First-principles data

crystal; space group; theory; result
Hf₃N₄; C2/m, monoclinic; DFT-r2SCAN; "conduction-band effective mass along b 0.30 m_0; electron effective mass at 7° from the normal to the bc plane 0.82 m_0; electron effective mass along a direction 7° from [001] 2.0 m_0"
PdIrF₆; P3̄1c, trigonal; DFT-r2SCAN; c-axis electron effective mass 9.0 m_0
LiCa2ScSe4; P2/m; DFT-r2SCAN; "conduction-band effective mass along b 0.34 m_0; conduction-band effective mass along the [101] axis 0.43 m_0; conduction-band effective mass along the [101̄] axis 6.5 m_0"
RaSr₂Y₆O₁₂; P6̄, hexagonal; DFT-r2SCAN; "electron effective mass in the ab plane 3.2 m_0; c-axis electron effective mass 0.23 m_0"
Bi₂ScCrO₆; P2₁/c, monoclinic; r²SCAN+U; "conduction-band effective mass along b 0.51 m_0; electron effective mass in a direction tilted 15 degrees from the perpendicular to the ab plane 0.54 m_0; effective electron mass at 15° to the a direction 1.0 m_0"
KBaVO₄; Pnma, orthorhombic; DFT-r2SCAN; "electron m* (∥ a) 12 m_0; c-axis electron effective mass 13 m_0; conduction-band effective mass along b 25 m_0"
Rb₂TaCl₄F₂; C2/m, monoclinic; r²SCAN+rVV10; "conduction-band effective mass along b 7.7 m_0; electron m* (∥ a) 10 m_0"
PbO; Pmn21; r²SCAN+rVV10; "c-axis electron effective mass 0.25 m_0; electron m* (∥ a) 0.31 m_0; conduction-band effective mass along b 0.53 m_0"